| Compound | Symmetry | Method | Result |
|---|---|---|---|
| Y2Fe3Sn5 | C2/m | r2SCAN meta-GGA | Fe–Fe nearest-neighbor distance 2.49 Å; first-neighbor distance r(Fe–Sn) 2.52 Å; first-neighbor distance r(Y–Sn) 3.19 Å |
| V$_{11}$W$_2$ | R$\bar{3}$m | r2SCAN meta-GGA | V–V nearest-neighbor distance 2.28 Å; first-neighbor distance r(V–W) 2.78 Å |
| Ag$_4$ZrSe$_4$ | I$\bar{4}$2m | r2SCAN+rVV10 | first-neighbor distance r(Zr–Se) 2.56 Å; first-neighbor distance r(Ag–Se) 2.66 Å |
| FeCu$_2$Al$_4$ | I4/mmm | r2SCAN meta-GGA | first-neighbor distance r(Fe–Al) 2.45 Å; first-neighbor distance r(Cu–Al) 2.53 Å |